Computed values

hexagonal Gd2O2S (P-3m1)
functional: LDA
remark: other calculations of this phase find no net moment
net moment per formula unit: 14.0 μB

triclinic Ir3Se3BrCl2 (No. 2)
functional: r2SCAN+rVV10
total spin moment: 0.00 μB per formula unit